Calculated properties

DFT-r2SCAN predicts that Ca<sub>5</sub>Pd<sub>4</sub> [C2/m, No. 12] has an intraband plasma frequency of 3.31 eV, an rms Fermi velocity ⟨v_F²⟩^(1/2) of 5.41 ×10⁵ m/s, a ρ·λ of 25.9 ×10⁻¹⁶ Ω m², a lowest plasma frequency ω<sub>p</sub> of 3.05 eV, a largest intraband plasma frequency of 3.74 eV and a resistivity × MFP along the best axis of 20.2 ×10⁻¹⁶ Ω m².
r2SCAN+rVV10 gives Bi<sub>3</sub>IrS<sub>6</sub> [P2<sub>1</sub>/m, No. 11] an electron band mass of 0.69 m_e.
r2SCAN+rVV10 with HSE06 band edges predicts that the ZnTe (110) (F-43m)/PbTiO<sub>3</sub> (100) (P4mm) heterojunction has a band offset VBM(ZnTe) − VBM(PbTiO<sub>3</sub>) of 1.37 eV and a band offset CBM(ZnTe) − CBM(PbTiO<sub>3</sub>) of 0.54 eV.
DFT-r2SCAN gives NiMnS3 [R-3] a current spin polarization of 9 %.
DFT-r2SCAN predicts that CuNiO<sub>2</sub> [I4<sub>1</sub>22, No. 98] ((100) in-plane biaxial strain of +1%) has a c-axis length of 10.17 angstrom, a density of 6.266 g/cm³, a mean distance to the closest neighbouring atom of 1.890 angstrom, a d<sub>min</sub>(O–first shell) of 1.875 angstrom, a longest O bond length in the first coordination shell of 1.935 angstrom and an out-of-plane strain ε<sub>⊥</sub> for the (100) orientation of -1.603 %.
r2SCAN+U shifted to the HSE06 gap gives double perovskite Ca<sub>2</sub>NiWO<sub>6</sub> a n at 589 nm along the indicatrix axis 5° from the crystallographic c axis of 2.19, a n(589 nm) nearly ⊥ bc of 2.20 and a refractive index n<sub>b</sub> at 589 nm of 2.21.
DFT-r2SCAN gives AgSn<sub>2</sub>Te<sub>3</sub> [Immm, No. 71] a formation energy per atom of -0.2 eV atom⁻¹.
DFT-r2SCAN gives BaPd<sub>2</sub>In<sub>5</sub> [Immm, No. 71] a 44 component of the elastic stiffness tensor in Voigt notation of 29.1 GPa, a 55 component of the elastic stiffness tensor in Voigt notation of 29.5 GPa and a 66 component of the elastic stiffness tensor in Voigt notation of 40.4 GPa.
DFT-r2SCAN gives RhIr2Pt2 [C2/m] an unscreened Drude ħω_p of 6.69 eV, a minimum principal-axis bare plasma energy ħω_p,min of 6.53 eV, a localized surface plasmon resonance quality factor −ε<sub>1</sub>/ε<sub>2</sub> at 633 nm of 0.89, a solar absorptance of an opaque sample of 19 %, a T<sub>vis</sub> of a 10 nm film of 11 % and a spectral width of the indefinite-permittivity range of 0.00 eV.
r2SCAN+rVV10 with HSE06 band edges predicts that Te vacancy in hexagonal GeSb2Te4 [R-3m] (site 6c at 0 0 0.13, in the growth that favours it most) (remark: further charges may be stable) has a defect formation energy at mid-gap of 1.57 eV.
DFT-r2SCAN gives quaternary Heusler VCoRuSi a G-modulus of 96 GPa.
r2SCAN+U and HSE06 gives Ni2MnF6 [P-31m] an electronic part of the relative permittivity (ε<sub>el</sub>) of 2.42, an ε<sub>ionic</sub> of 3.48, a real part of the refractive index of 1.56, a Δn of 0.034, a normal-incidence reflectance below the band gap of 0.047 and an optical polarizability of 8.06 Å³ per formula unit.
DFT-r2SCAN gives LaCu2AsP [Cmmm] a mean density of states in a window of roughly ±0.4 eV centred on E<sub>F</sub> of 0.352 states/eV per atom and an energy difference ΔE with respect to the Cmcm ordered configuration of 0.974 meV atom⁻¹.
DFT-r2SCAN predicts that Ga substituting for In in Sr3InO [Pm-3m] (1 in 8) has a lattice parameter a of 5.194 angstrom, an average bond length at the dopant site (12 nearest neighbors) of 3.649 angstrom and a relative change in volume per atom of -0.548 %.
r2SCAN+rVV10 gives ordered CsCuSe<sub>0.5</sub>S<sub>0.5</sub> [Amm2, No. 38] a volume per atom of 34 Å^3/atom.
DFT-HSE06 predicts that Sr<sub>2</sub>CaTaO<sub>6</sub> [P2<sub>1</sub>/c, No. 14] has a calculated E<sub>g</sub> of 0.4 eV.